DFT results

| compound | symmetry | functional | result |
|---|---|---|---|
| SiGe | P3m1 | GFN1-xTB (tight binding) | conventional cell volume 138.6 Å³; number of formula units Z 3 |
| AgTi2Zr | P4/mmm | vdW-DF-C09 | conventional cell volume 72.06 Å³; number of formula units Z 1; volume per atom 18.01 Å³ |
| ZrCu2Be3 | Cmmm | r2SCAN meta-GGA | conventional cell volume (12 atoms) 138.7 Å³; volume per atom 11.56 Å³ |
| Mo4SeTe7 | Cm | rev-vdW-DF2 | conventional cell volume 620.1 Å³; number of atoms in the cell 24 |
| Ir4MgCa | F-43m | r2SCAN meta-GGA | conventional cell volume (Z = 4) 409.7 Å³; volume per atom 17.07 Å³ |
| Mg4ZnCd3Hg4 | P-43m | DFT-LDA | conventional cell volume 266.5 Å³; number of formula units Z 1 |
| Al3ScO6 | P-3m1 | MACE-MPA-0 (machine-learned potential) | conventional cell volume 99.69 Å³; number of atoms in the cell 10; volume per atom 9.969 Å³ |
| Ba4Ni | Fdd2 | PET-OMat-S (machine-learned potential) | conventional cell volume (40 atoms) 2058 Å³ |
| PtPd3Co8Ni4 | P3m1 | DFT (PBEsol) | conventional cell volume (16 atoms) 187.2 Å³; volume per atom 11.70 Å³ |
| Ga5P4Sb | Imm2 | PET-MAD-S 1.6 (machine-learned potential) | conventional cell volume 434.2 Å³; number of atoms in the cell 20 |
| Sn4GeS4Se6 | P3m1 | rev-vdW-DF2 | conventional cell volume (15 atoms) 363.7 Å³ |
| monoclinic IrBaO3 | C2/m | r2SCAN meta-GGA | conventional cell volume 841.8 Å³; number of formula units Z 12 |
| Zn2Cd3Te5 | Cm | r2SCAN meta-GGA | conventional cell volume 648.5 Å³; number of atoms in the cell 20; volume per atom 32.42 Å³ |
| RhLaGe3 | I4mm | PET-OMAD-S (machine-learned potential) | conventional cell volume (Z = 2) 192.8 Å³ |
| TaSTe | R3m | PBE+D3(BJ) | conventional cell volume (hexagonal axes) 197.4 Å³; number of atoms in the cell 9 |
| CrMgCuTe3 | R3m | r2SCAN+rVV10 | conventional cell volume (hexagonal axes, 18 atoms) 438.3 Å³ |